- KCuUS4 [P-1, No. 2]: r2SCAN shifted to the HSE06 gap theoretical E_onset − E_g 0.07 eV, direct-transition absorption onset at α = 10 × 10⁴ cm⁻¹ 1.74 eV, direct optical absorption coefficient α at λ = 589 nm 20 per μm, ideal solar conversion efficiency of a 0.5 micron thick PV cell without phonon-assisted absorption 29.8 %
- La4Ge7 [C2221], (110) surface: DFT-r2SCAN r2SCAN energy change on adsorption of NH3 without dissociation -0.91 eV
- K2MgHfTe4 [P2/m, No. 10]: r2SCAN+rVV10 splitting of the top two valence bands 0.01 eV
- Ti3Nb2C4 [C2/m, No. 12], Si-on-C substitution (next to 1 Nb and 5 Ti), 1/12 substitution: DFT-HSE06 electronic density of states near the Fermi level (within about 0.4 eV) 0.289 states/eV per atom
- WRuNi2Si5 [C2, No. 5]: SevenNet-l3i5 (machine-learned potential) (remark: doubtful: it relaxed to a cell whose proportions differ from the given one's by over 8%) cell volume per atom 14 Å³/atom
- ReSeS [P-1]: r2SCAN+rVV10 shifted to the HSE06 gap theoretical E_onset − E_g 0.05 eV, direct-transition absorption onset at α = 10 × 10⁴ cm⁻¹ 2.25 eV, direct optical absorption coefficient α at λ = 589 nm 5.7 per μm, ideal solar conversion efficiency of a 0.5 micron thick PV cell without phonon-assisted absorption 28.3 %
- FrRuCl6 [R-3, No. 148]: DFT-HSE06 (remark: not the ground state; doubtful) CBM effective mass 2.22 m_e
- Ba2TeSe2S [P1, No. 1]: optB88-vdW (remark: doubtful: the gap is so narrow that the bands may be inverted) CBM effective mass 0.08 m_e
- V4C2PS [P-6m2, No. 187], (11-20) surface, film thickness 7.6 Å: rMS-RPBEl electronic density of states near the Fermi level (within about 0.2 eV) 0.716 states/eV per atom
- Sr2RhPt3Sb4 [P-4m2, No. 115]: DFT-r2SCAN ε′(633 nm) -2.5, Im(ε) at 633 nm 10
- Cs2Ag2ZrS4 [C222]: r2SCAN+rVV10 convex hull distance ΔE_hull 3 meV atom⁻¹, cohesive energy (E_coh) 4.14 eV/atom, ρ 4.53 g/cm³
- HfTaCu [P4/mmm, No. 123]: DFT-r2SCAN c-axis resistivity–mean free path product 14.79 10⁻¹⁶ Ω m²
- Nb12WO33 [C2, No. 5], holes: r2SCAN with spin–orbit coupling (remark: The holes are so heavy that they may hop rather than move in bands, which the calculation assumes) S (900 K, doping 1e+18 cm⁻³) 818 uV/K, S (900 K, doping 1e+19 cm⁻³) 620 uV/K, S (900 K, doping 1e+20 cm⁻³) 422 uV/K, S (900 K, doping 1e+21 cm⁻³) 229 uV/K
- Ca2Pd5Zn5 [Pmmm, No. 47]: DFT-r2SCAN (remark: metallic, and in good metals electrons carry most of the heat) B/G 2.45, longitudinal sound velocity 4.59 km s⁻¹, shear sound velocity 2.36 km s⁻¹, Debye sound velocity v_D 2.64 km s⁻¹, Debye temperature θ_D 304 K, minimum phonon thermal conductivity 0.77 W m⁻¹ K⁻¹
- Sr2NbO3N [Cmcm]: DFT-r2SCAN electric field gradient V_zz at Sr -5.82 ×10²¹ V/m², electric field gradient asymmetry η at the strontium nucleus 0.25, magnitude of the Sr quadrupole coupling constant 42.9 MHz, frequency of the uppermost Sr NQR line 7.12 MHz, electric field gradient V_zz at Nb 2.17 ×10²¹ V/m², electric field gradient asymmetry η at the niobium nucleus 0.05
- ScZrBi [I4/mmm, No. 139], Nb-on-Zr substitution, 1/10 substitution: DFT-r2SCAN electronic density of states near the Fermi level (within about 0.4 eV) 0.906 states/eV per atom